First-principles data

DFT-HSE06 run on NbVRu2 (P4/mmm) finished: calculated band gap Eg = 0.00 eV
DFT-r2SCAN run on TaCr2B6 (P6/mmm) finished: volume per atom = 8.4 Å3/atom
DFT-r2SCAN run on KMoO₃F (P2₁/m, No. 11) finished: electron occupation of the 3p subshell per potassium atom = 6.0, occupied K 3p band centre relative to the VBM = -10.15 eV, electron occupation of the 4d subshell per molybdenum atom = 3.3, occupied Mo 4d band centre relative to the VBM = -3.62 eV, electron occupation of the 2p subshell per oxygen atom = 4.7, occupied O 2p band centre relative to the VBM = -1.91 eV
r2SCAN+rVV10 with HSE06 band edges run on Y₃Au₃Bi₄ (I-43d, No. 220), tin-on-bismuth substitution, at the allowed chemical potentials that minimize its formation energy finished: formation energy at the VBM for charge state 0 = 0.62 eV, formation energy at the VBM for charge state -1 = 0.68 eV